DFT results

formula  space group  theory  remark  result
InMo3Se3  P63/m  r²SCAN with spin–orbit coupling  The undoped crystal's own electrons and holes change the coefficient by 10 μV/K or more up to 10²⁰ per cm³ at 300 K, up to 10²⁰ at 600 K and up to 10²⁰ at 900 K, and the second set's often at heavier doping and lower temperature too. Those values, of which some even have their sign reversed, hang on the overlap, and on giving electrons and holes the same relaxation time. r2SCAN can close a real gap. HSE06 gives these bands no gap  undoped conductivity over relaxation time (300 K) 58 ×10¹⁸ per Ω m s; undoped conductivity over relaxation time (600 K) 65 ×10¹⁸ per Ω m s; undoped conductivity over relaxation time (900 K) 65 ×10¹⁸ per Ω m s
ScInSe2  R-3m  HSE06 with spin–orbit coupling  -  undoped conductivity over relaxation time (a, 300 K) 0.00022 ×10¹⁸ per Ω m s; undoped conductivity over relaxation time (a, 600 K) 0.052 ×10¹⁸ per Ω m s; undoped conductivity over relaxation time (a, 900 K) 0.42 ×10¹⁸ per Ω m s; undoped conductivity over relaxation time (c, 300 K) 0.00075 ×10¹⁸ per Ω m s; undoped conductivity over relaxation time (c, 600 K) 0.15 ×10¹⁸ per Ω m s; undoped conductivity over relaxation time (c, 900 K) 1.1 ×10¹⁸ per Ω m s
Hg4TeSe2S  I-42m  r²SCAN with spin–orbit coupling  The undoped crystal's own electrons and holes change the coefficient by 10 μV/K or more up to 10¹⁹ per cm³ at 300 K, up to 10²⁰ at 600 K and up to 10²⁰ at 900 K, and the second set's often at heavier doping and lower temperature too. Those values, of which some even have their sign reversed, hang on the gap, and on giving electrons and holes the same relaxation time. r2SCAN usually makes a gap too narrow. HSE06 gives these bands a gap of 0.03 eV  undoped conductivity over relaxation time (300 K) 0.77 ×10¹⁸ per Ω m s; undoped conductivity over relaxation time (600 K) 2.1 ×10¹⁸ per Ω m s; undoped conductivity over relaxation time (900 K) 3.8 ×10¹⁸ per Ω m s
ordered Ge0.3125Si0.6875  P1  HSE06 with spin–orbit coupling  -  undoped conductivity over relaxation time (best conducting, 600 K) 0.00044 ×10¹⁸ per Ω m s; undoped conductivity over relaxation time (best conducting, 900 K) 0.024 ×10¹⁸ per Ω m s; undoped conductivity over relaxation time (second, 600 K) 0.00038 ×10¹⁸ per Ω m s; undoped conductivity over relaxation time (second, 900 K) 0.022 ×10¹⁸ per Ω m s; undoped conductivity over relaxation time (third, 600 K) 0.00038 ×10¹⁸ per Ω m s; undoped conductivity over relaxation time (third, 900 K) 0.021 ×10¹⁸ per Ω m s
BaAg2GeSeS3  P1  r²SCAN with spin–orbit coupling  The undoped crystal's own electrons and holes change the coefficient by 10 μV/K or more up to 10¹⁸ per cm³ at 900 K, and the second set's often at heavier doping and lower temperature too. Those values hang on the gap, and on giving electrons and holes the same relaxation time. r2SCAN usually makes a gap too narrow. HSE06 gives these bands a gap of 1.46 eV  undoped conductivity over relaxation time (best conducting, 600 K) 0.00062 ×10¹⁸ per Ω m s; undoped conductivity over relaxation time (best conducting, 900 K) 0.022 ×10¹⁸ per Ω m s; undoped conductivity over relaxation time (second, 600 K) 0.00051 ×10¹⁸ per Ω m s; undoped conductivity over relaxation time (second, 900 K) 0.018 ×10¹⁸ per Ω m s; undoped conductivity over relaxation time (third, 600 K) 0.00037 ×10¹⁸ per Ω m s; undoped conductivity over relaxation time (third, 900 K) 0.013 ×10¹⁸ per Ω m s
Tb2MgGe2  P4/mbm  HSE06  -  undoped conductivity over relaxation time (a, 300 K) 120 ×10¹⁸ per Ω m s; undoped conductivity over relaxation time (a, 600 K) 120 ×10¹⁸ per Ω m s; undoped conductivity over relaxation time (a, 900 K) 120 ×10¹⁸ per Ω m s; undoped conductivity over relaxation time (c, 300 K) 240 ×10¹⁸ per Ω m s; undoped conductivity over relaxation time (c, 600 K) 240 ×10¹⁸ per Ω m s; undoped conductivity over relaxation time (c, 900 K) 240 ×10¹⁸ per Ω m s
ZrSiS  P4/nmm  r²SCAN with spin–orbit coupling  The undoped crystal's own electrons and holes change the coefficient by 10 μV/K or more up to 10²⁰ per cm³ at 300 K, up to 10²¹ at 600 K and up to 10²¹ at 900 K, and the second set's often at heavier doping and lower temperature too. Those values hang on the overlap, and on giving electrons and holes the same relaxation time. r2SCAN can close a real gap  undoped conductivity over relaxation time (300 K) 100 ×10¹⁸ per Ω m s; undoped conductivity over relaxation time (600 K) 130 ×10¹⁸ per Ω m s; undoped conductivity over relaxation time (900 K) 170 ×10¹⁸ per Ω m s
AgHg2BSe4  I-4  HSE06 with spin–orbit coupling  -  undoped conductivity over relaxation time (a, 300 K) 7.9e-06 ×10¹⁸ per Ω m s; undoped conductivity over relaxation time (a, 600 K) 0.0093 ×10¹⁸ per Ω m s; undoped conductivity over relaxation time (a, 900 K) 0.14 ×10¹⁸ per Ω m s; undoped conductivity over relaxation time (c, 300 K) 5.2e-06 ×10¹⁸ per Ω m s; undoped conductivity over relaxation time (c, 600 K) 0.0063 ×10¹⁸ per Ω m s; undoped conductivity over relaxation time (c, 900 K) 0.095 ×10¹⁸ per Ω m s
löllingite-type RuAs2  -  HSE06 with spin–orbit coupling  -  undoped conductivity over relaxation time (a, 600 K) 0.00098 ×10¹⁸ per Ω m s; undoped conductivity over relaxation time (a, 900 K) 0.042 ×10¹⁸ per Ω m s; undoped conductivity over relaxation time (b, 600 K) 0.00074 ×10¹⁸ per Ω m s; undoped conductivity over relaxation time (b, 900 K) 0.033 ×10¹⁸ per Ω m s; undoped conductivity over relaxation time (c, 600 K) 0.00094 ×10¹⁸ per Ω m s; undoped conductivity over relaxation time (c, 900 K) 0.042 ×10¹⁸ per Ω m s
Cu2O  P21/m  r²SCAN with spin–orbit coupling  The undoped crystal's own electrons and holes change the coefficient by 10 μV/K or more up to 10²⁰ per cm³ at 300 K, up to 10²⁰ at 600 K and up to 10²¹ at 900 K, and the second set's often at heavier doping and lower temperature too. Those values, of which some even have their sign reversed, hang on the overlap, and on giving electrons and holes the same relaxation time. r2SCAN can close a real gap. HSE06 gives these bands a gap of 0.35 eV  undoped conductivity over relaxation time (third, 300 K) 3.2 ×10¹⁸ per Ω m s; undoped conductivity over relaxation time (third, 600 K) 3.8 ×10¹⁸ per Ω m s; undoped conductivity over relaxation time (third, 900 K) 4.7 ×10¹⁸ per Ω m s
LaYCu2O2Te2  P4mm  r²SCAN with spin–orbit coupling  -  undoped conductivity over relaxation time (900 K) 0.0023 ×10¹⁸ per Ω m s
K2Ag4S3  C2/m  r²SCAN with spin–orbit coupling  The undoped crystal's own electrons and holes change the coefficient by 10 μV/K or more up to 10¹⁹ per cm³ at 600 K and up to 10¹⁹ at 900 K, and the second set's often at heavier doping and lower temperature too. Those values hang on the gap, and on giving electrons and holes the same relaxation time. r2SCAN usually makes a gap too narrow. HSE06 gives these bands a gap of 0.88 eV  undoped conductivity over relaxation time (best conducting, 300 K) 0.0021 ×10¹⁸ per Ω m s; undoped conductivity over relaxation time (best conducting, 600 K) 0.19 ×10¹⁸ per Ω m s; undoped conductivity over relaxation time (best conducting, 900 K) 1.1 ×10¹⁸ per Ω m s; undoped conductivity over relaxation time (second, 300 K) 0.00071 ×10¹⁸ per Ω m s; undoped conductivity over relaxation time (second, 600 K) 0.073 ×10¹⁸ per Ω m s; undoped conductivity over relaxation time (second, 900 K) 0.41 ×10¹⁸ per Ω m s
Ba2SnTe3  C2/c  r²SCAN with spin–orbit coupling  -  undoped conductivity over relaxation time (900 K) 0.00025 ×10¹⁸ per Ω m s
CaAgBi  P63/mmc  r²SCAN with spin–orbit coupling  The undoped crystal's own electrons and holes change the coefficient by 10 μV/K or more up to 10²⁰ per cm³ at 300 K, up to 10²⁰ at 600 K and up to 10²⁰ at 900 K, and the second set's often at heavier doping and lower temperature too. Those values, of which some even have their sign reversed, hang on the overlap, and on giving electrons and holes the same relaxation time. r2SCAN can close a real gap. HSE06 gives these bands no gap  undoped conductivity over relaxation time (300 K) 34 ×10¹⁸ per Ω m s; undoped conductivity over relaxation time (600 K) 35 ×10¹⁸ per Ω m s; undoped conductivity over relaxation time (900 K) 39 ×10¹⁸ per Ω m s
ordered Mg0.25Hg0.5Cd0.25Se  I-42m  HSE06 with spin–orbit coupling  -  undoped conductivity over relaxation time (600 K) 0.00017 ×10¹⁸ per Ω m s; undoped conductivity over relaxation time (900 K) 0.0090 ×10¹⁸ per Ω m s
YGaTe3  Ama2  r²SCAN with spin–orbit coupling  The undoped crystal's own electrons and holes change the coefficient by 10 μV/K or more up to 10¹⁸ per cm³ at 600 K and up to 10¹⁹ at 900 K, and the second set's often at heavier doping and lower temperature too. Those values hang on the gap, and on giving electrons and holes the same relaxation time. r2SCAN usually makes a gap too narrow. HSE06 gives these bands a gap of 0.84 eV  undoped conductivity over relaxation time (c, 300 K) 4.3e-05 ×10¹⁸ per Ω m s; undoped conductivity over relaxation time (c, 600 K) 0.017 ×10¹⁸ per Ω m s; undoped conductivity over relaxation time (c, 900 K) 0.17 ×10¹⁸ per Ω m s